Q: What does GGA-PBE give for Mg2Ir5SiB2 (No. 127)?
A: The calculated density is 13.68 g/cm3, the energy relative to competing phases is -107 meV/atom, the cohesive energy Ec is 6.26 eV atom⁻¹ and the density of states at the Fermi level is 0.12 per eV per atom.

Q: What does r²SCAN give for SrMgN2 (No. 194)?
A: The calculated density is 4.25 g/cm3 and the cohesive energy Ec is 3.72 eV atom⁻¹.